- In<sub>2</sub>TlCsBr<sub>8</sub> (I-4, #82): r²SCAN+rVV10 shifted to the HSE06 gap onset of direct absorption at 1 per μm 4.17 eV, theoretical onset above band gap 0.09 eV, onset of direct absorption at 10 per μm 4.26 eV, direct absorption at 589 nm 0.00 per μm, efficiency of an ideal solar cell 0.5 μm thick by direct absorption 0.0 %
- LiSn(NH2)3 (P21/c): r²SCAN+rVV10 shifted to the HSE06 gap onset of direct absorption at 1 per μm 3.79 eV, theoretical onset above band gap 0.06 eV, onset of direct absorption at 10 per μm 4.03 eV, direct absorption at 589 nm 0.00 per μm, efficiency of an ideal solar cell 0.5 μm thick by direct absorption 0.3 %
- GaMgF<sub>5</sub> (P2<sub>1</sub>2<sub>1</sub>2<sub>1</sub>, #19): r²SCAN shifted to the HSE06 gap onset of direct absorption at 1 per μm 8.25 eV, theoretical onset above band gap 0.13 eV, onset of direct absorption at 10 per μm 8.91 eV, direct absorption at 589 nm 0.00 per μm, efficiency of an ideal solar cell 0.5 μm thick by direct absorption 0.0 %
- AlMnF<sub>5</sub> (Immm, #71): r²SCAN+U shifted to the HSE06 gap onset of direct absorption at 1 per μm 6.71 eV, theoretical onset above band gap 0.67 eV, onset of direct absorption at 10 per μm 8.26 eV, direct absorption at 589 nm 0.00 per μm, efficiency of an ideal solar cell 0.5 μm thick by direct absorption 0.0 %
- K2NaCo(CN)6 (P21/c): r²SCAN shifted to the HSE06 gap onset of direct absorption at 1 per μm 6.94 eV, theoretical onset above band gap 0.08 eV, onset of direct absorption at 10 per μm 7.73 eV, direct absorption at 589 nm 0.00 per μm, efficiency of an ideal solar cell 0.5 μm thick by direct absorption 0.0 %
- MnAsO<sub>4</sub> (Pnma, #62): r²SCAN+U shifted to the HSE06 gap onset of direct absorption at 1 per μm 3.01 eV, theoretical onset above band gap 0.08 eV, onset of direct absorption at 10 per μm 3.07 eV, direct absorption at 589 nm 0.00 per μm, efficiency of an ideal solar cell 0.5 μm thick by direct absorption 3.9 %
- ZnTbFrSe<sub>3</sub> (Cmcm, #63): r²SCAN+rVV10 shifted to the HSE06 gap (remark: 4f levels left out) onset of direct absorption at 1 per μm 3.12 eV, theoretical onset above band gap 0.14 eV, onset of direct absorption at 10 per μm 3.65 eV, direct absorption at 589 nm 0.00 per μm, efficiency of an ideal solar cell 0.5 μm thick by direct absorption 3.2 %
- C<sub>6</sub>H<sub>4</sub>B<sub>2</sub>O<sub>4</sub> (Pbca, #61): r²SCAN+rVV10 shifted to the HSE06 gap onset of direct absorption at 1 per μm 4.80 eV, theoretical onset above band gap 0.01 eV, onset of direct absorption at 10 per μm 4.80 eV, direct absorption at 589 nm 0.00 per μm, efficiency of an ideal solar cell 0.5 μm thick by direct absorption 0.0 %